[r2SCAN+U+rVV10] CrYF6 (C2/m, No. 12): energy above hull (E_hull) = 117 meV atom⁻¹, density ρ = 4.16 g/cm^3